Computed values

Q: What does PET-OMat-S (machine-learned potential) give for wurtzite-derived Mg2N3Sb?
A: The cell volume V (24 atoms) is 334.0 Å³.

Task: estimate the PET-OMAD-S (machine-learned potential) result for rhombohedral BeTe2Zn (R3m).
Answer: cell volume V (hexagonal axes, Z = 3) 300.4 Å³